Within r²SCAN, Sr2CaWO6 (space group P21/c) is found to have a mean on-site interatomic force constant (IFC) for Sr of 107 N/m, a mean on-site interatomic force constant (IFC) for Ca of 175 N/m, a mean on-site interatomic force constant (IFC) for W of 597 N/m and a mean on-site interatomic force constant (IFC) for O of 192 N/m.

Within LDA, wurtzite ZnS (space group P6_3mc, No. 186) ([1-100]–[0001] shear strain: +4.5%) is found to have an E_strain of 3.601 meV per atom and a σ_shear of 1.368 GPa.

Within r2SCAN+rVV10, C11H14N4 (space group P-1, No. 2) is found to have a shortest H–N bond length of 1.02 Å, a shortest C–H bond length of 1.08 Å, a shortest C–N bond length of 1.33 Å and a N–N nearest-neighbor distance of 1.35 Å.

Rb2NaO8 (space group C2/m, No. 12) was studied in r²SCAN, where its DOS at the Fermi level equals 0.32 per eV per atom.

Pb6PoSe5 (space group C2/m, No. 12) was studied in r2SCAN+rVV10, where its selenium 4p band centre (filled states only, valence band top at zero) equals -2.49 eV.

CsNH4O (space group P2_1/c, No. 14) was studied in r2SCAN+rVV10, where its electron effective mass for density of states calculations equals 0.42 m₀, its effective density of states for electrons at T = 300 K equals 6.7e+18 per cm³, its energy separation to the next conduction band equals 0.22 eV, its effective mass of holes equals 18 m₀, its hole DOS effective mass equals 15 m₀ and its valence-band effective DOS at 300 K equals 1.4e+21 per cm³.

Within GGA-PBEsol, SnPtSe (space group Pca2_1, No. 29) is found to have a shear modulus (VRH average) of 59.83 GPa, a Hill-averaged Young's modulus of 154.4 GPa, an isotropic Poisson ratio (VRH) of 0.290, a longitudinal wave velocity of the polycrystalline aggregate of 4.373 km s⁻¹ and an aggregate shear-wave velocity VS of 2.378 km s⁻¹.

In6Mg2Sr (space group Immm, No. 71) was studied in r²SCAN, where its resistivity × MFP, worst axis equals 36.6 ×10⁻¹⁶ Ω m².

Within r²SCAN, Zr2TaZn (space group P4/mmm) is found to have a calculated band gap in the presence of spin-orbit coupling of 0.00 eV.

ErAgSn (space group P63mc) was studied in HSE, where its σaa/τ at zero doping and T = 300 K equals 120 ×10¹⁸ per Ω m s, its σaa/τ at zero doping and T = 600 K equals 120 ×10¹⁸ per Ω m s, its σaa/τ at zero doping and T = 900 K equals 120 ×10¹⁸ per Ω m s, its undoped electrical conductivity over relaxation time along the c axis at 300 K equals 43 ×10¹⁸ per Ω m s, its undoped electrical conductivity over relaxation time along the c axis at 600 K equals 44 ×10¹⁸ per Ω m s and its undoped electrical conductivity over relaxation time along the c axis at 900 K equals 46 ×10¹⁸ per Ω m s.

Rh4MnY2B4 (space group Fmmm, No. 69) (double counting: fixed, bands: r2scan, kelvin: 600) was studied in r2SCAN+DMFT at 600 K with a fixed double counting, paramagnetic, where its energy gap from paramagnetic DMFT equals 0.0 eV, its largest long-lived local moment of the paramagnet along a single axis from dynamical mean-field theory equals 1.13 μB and its largest equal-time local moment along one axis in DMFT equals 2.14 μB.

Ga2InGe3 (space group P3m1, No. 156) was studied in r²SCAN, where its density ρ equals 5.78 g/cm³, its energy relative to the most stable decomposition products equals 35 meV per atom, its cohesive energy Ec equals 3.25 eV atom⁻¹ and its electronic density of states at the Fermi level N(EF) equals 0.21 per eV per atom.